r2SCAN+rVV10 predicts that C2N2Te3 (Pnma, no. 62) has a unit cell volume (28 atoms) of 707.0 Å³ and a volume per atom of 25.25 Å³.
PW91 gives H-phase Ti2CS a unit cell volume (8 atoms) of 100.3 Å³.
r2SCAN+D4 predicts that FrLiAl4Sb2Te4 (P1, no. 1) has a unit cell volume of 1536 Å³, a number of atoms in the cell of 48 and a volume per atom of 32.01 Å³.
DFT (r2SCAN) gives LiInS2 (I41/amd, no. 141) a unit cell volume (Z = 4) of 302.4 Å³ and a volume per atom of 18.90 Å³.
rigid-ion Morse (force field) predicts that rhombohedral BaTiO3 (R3m) (remark: doubtful) has a unit cell volume (hexagonal axes, Z = 3) of 192.4 Å³ and a volume per atom of 12.82 Å³.
DFT (r2SCAN) predicts that Sn23O44 (P2/m, no. 10) has a unit cell volume (67 atoms) of 891.8 Å³.
r2SCAN+rVV10 gives MoSe2 (C2/m, no. 12) a unit cell volume (Z = 4) of 253.1 Å³ and a volume per atom of 21.09 Å³.
DFT (r2SCAN) predicts that CsIrF6 (R-3, no. 148) has a unit cell volume (hexagonal axes, 24 atoms) of 423.6 Å³.
PBE0 predicts that MnB4 (P21/c, no. 14) has a unit cell volume (20 atoms) of 141.8 Å³.
MS2 gives BeGa2SiN4 (I-42m) a unit cell volume (16 atoms) of 160.6 Å³ and a volume per atom of 10.04 Å³.
DFT-PBE gives SrBaZr2O6 (P4/mmm) a unit cell volume of 148.1 Å³ and a number of formula units Z of 1.
DFT (r2SCAN) predicts that Zr2CuSb3 (P-4m2, no. 115) has a unit cell volume (Z = 1) of 133.1 Å³.
DFT (r2SCAN) gives Al2VO4 (Imma, no. 74) a unit cell volume of 267.4 Å³ and a number of formula units Z of 4.
GFN1-xTB (tight binding) predicts that HfZrTi2Se8 (Pmm2) has a unit cell volume of 289.1 Å³ and a number of formula units Z of 1.
PET-OMat-S (machine-learned potential) gives FeTeS (Pmn21, no. 31) a unit cell volume (6 atoms) of 104.3 Å³.
DFT-PBEsol gives Ga3AlP3As (R3m, no. 160) a unit cell volume (hexagonal axes, 24 atoms) of 498.8 Å³ and a volume per atom of 20.78 Å³.
BEEF-vdW gives Ta2AsP (Imm2) a unit cell volume (8 atoms) of 134.0 Å³.
DFT (r2SCAN) predicts that MgTiZn2 (Fm-3m) has a unit cell volume (Z = 4) of 253.9 Å³.
DFT (r2SCAN) predicts that BaCa2Ge3O9 (P-1) has a unit cell volume of 429.0 Å³, a number of atoms in the cell of 30 and a volume per atom of 14.30 Å³.
DFT-PBEsol gives Ti3VCo4 (P4/mmm) a unit cell volume of 99.43 Å³ and a number of atoms in the cell of 8.
BEEF-vdW predicts that Ag4NpO5 (I4/m, no. 87) has a unit cell volume of 310.1 Å³ and a number of formula units Z of 2.
SevenNet-l3i5 (machine-learned potential) gives BaSrHfSnO6 (F-43m, no. 216) a unit cell volume of 575.9 Å³ and a number of atoms in the cell of 40.
PET-MAD-S 1.6 (machine-learned potential) predicts that Al5P4As (R3m) has a unit cell volume (hexagonal axes, 30 atoms) of 629.5 Å³ and a volume per atom of 20.98 Å³.
DFT-PBEsol gives Hf2NbIr9 (P-3m1, no. 164) a unit cell volume of 179.2 Å³ and a number of atoms in the cell of 12.